Simulation summary

* TaW<sub>2</sub>Ti in Imm2, #44: SOGGA volume of the conventional unit cell 128.6 Å³, number of formula units Z 2
* Os<sub>2</sub>IrB<sub>6</sub> in Cmcm, #63: r2SCAN volume of the conventional unit cell 329.4 Å³, number of atoms in the cell 36
* YInSiGeO<sub>7</sub> in P1, #1: r2SCAN volume of the conventional unit cell (11 atoms) 142.2 Å³
* PbSi in I-4m2: PBE volume of the conventional unit cell 98.69 Å³, number of formula units Z 2
* TiRu<sub>6</sub>Ge<sub>6</sub> in P6/mmm, #191: PET-OMat-S (machine-learned potential) volume of the conventional unit cell (Z = 1) 201.9 Å³
* Ni2GeSi in P21/m: PBEsol volume of the conventional unit cell 99.63 Å³, number of formula units Z 2, volume per atom 12.45 Å³
* In<sub>3</sub>GaAs<sub>3</sub>P in R3m, #160: GFN1-xTB (tight binding) volume of the conventional unit cell (hexagonal axes) 628.9 Å³, number of formula units Z 3, volume per atom 26.20 Å³
* cadmium(II) sulfide in P6<sub>3</sub>mc, #186: Stillinger-Weber (force field) volume of the conventional unit cell (12 atoms) 298.0 Å³
* NaSbSe<sub>2</sub> in R-3m, #166: PET-OMat-S+D3(BJ) (machine-learned potential) volume of the conventional unit cell (hexagonal axes) 299.9 Å³, number of formula units Z 3, volume per atom 24.99 Å³
* Ta10Sb5As2Te in Pm: rev-vdW-DF2 volume of the conventional unit cell 364.5 Å³, number of formula units Z 1, volume per atom 20.25 Å³
* La<sub>3</sub>Lu<sub>2</sub>Al<sub>3</sub>O<sub>12</sub> in Ia-3d, #230: HSE06 volume of the conventional unit cell (160 atoms) 2146 Å³
* BiNi<sub>2</sub>TiO<sub>6</sub> in Pnma, #62: r2SCAN+U+rVV10 volume of the conventional unit cell 880.8 Å³, number of atoms in the cell 80
* BaAu<sub>2</sub>Pb<sub>2</sub> in P2<sub>1</sub>/m, #11: r2SCAN volume of the conventional unit cell (10 atoms) 285.3 Å³
* Li2Cu6ZrTiTe8 in F-43m: PET-MAD-S 1.6 (machine-learned potential) volume of the conventional unit cell 1850 Å³, number of formula units Z 4
* TiPt6Pd in P4/mmm: PBEsol volume of the conventional unit cell (8 atoms) 118.5 Å³, volume per atom 14.82 Å³
* Na<sub>2</sub>ZrWS<sub>4</sub> in P-6m2, #187: PET-OMAD-S (machine-learned potential) volume of the conventional unit cell (8 atoms) 145.0 Å³, volume per atom 18.12 Å³
* TiRu4NiAl2 in R-3m: r2SCAN+rVV10 volume of the conventional unit cell (hexagonal axes) 315.3 Å³, number of atoms in the cell 24
* Sc<sub>3</sub>RhGaAl<sub>2</sub>Ge<sub>2</sub> in Amm2, #38: PBEsol volume of the conventional unit cell 305.4 Å³, number of formula units Z 2
* Cd<sub>3</sub>In<sub>2</sub>GeO<sub>8</sub> in Cm, #8: LDA volume of the conventional unit cell (28 atoms) 368.2 Å³, volume per atom 13.15 Å³
* Cs2NaPdCl6 in I4/mmm: r2SCAN+rVV10 volume of the conventional unit cell 1090 Å³, number of atoms in the cell 40
* Na<sub>2</sub>RhAs in Cmcm, #63: r2SCAN volume of the conventional unit cell 337.4 Å³, number of atoms in the cell 16
* In<sub>4</sub>SiGeS<sub>2</sub>Te<sub>4</sub> in Amm2, #38: PBEsol volume of the conventional unit cell (24 atoms) 610.6 Å³
* Co<sub>2</sub>AlNi in P-6m2, #187: MACE-MPA-0 (machine-learned potential) volume of the conventional unit cell (4 atoms) 46.43 Å³
* FeIrRhGe in F-43m: MS-PBEl volume of the conventional unit cell (16 atoms) 216.2 Å³
* Cs<sub>8</sub>AsPI<sub>2</sub> in C2/m, #12: PBEsol (remark: doubtful: it relaxed to a cell whose proportions differ from the given one's by over 8%) volume of the conventional unit cell (24 atoms) 1312 Å³
* TaNbO<sub>5</sub> in P2<sub>1</sub>/m, #11: CHGNet 0.3.0 (machine-learned potential) volume of the conventional unit cell 199.8 Å³, number of formula units Z 2
* PbLa<sub>2</sub>SnO<sub>6</sub> in R3, #146: PBEsol volume of the conventional unit cell (hexagonal axes, Z = 3) 480.8 Å³
* WOI<sub>2</sub>Br in P4<sub>2</sub>/mnm, #136: HSE06 volume of the conventional unit cell (20 atoms) 640.2 Å³, volume per atom 32.01 Å³
* ScB<sub>4</sub>As<sub>5</sub> in R3m, #160: PBEsol volume of the conventional unit cell (hexagonal axes, 30 atoms) 462.2 Å³
* Mg5Ag in R32: r2SCAN volume of the conventional unit cell (hexagonal axes) 372.1 Å³, number of atoms in the cell 18
* La<sub>2</sub>ZnO<sub>2</sub>S<sub>2</sub> in P4<sub>2</sub>/nmc, #137: r2SCAN volume of the conventional unit cell (14 atoms) 270.2 Å³
* NiNbSe<sub>3</sub> in P2<sub>1</sub>/m, #11: r2SCAN+rVV10 volume of the conventional unit cell 207.8 Å³, number of atoms in the cell 10, volume per atom 20.78 Å³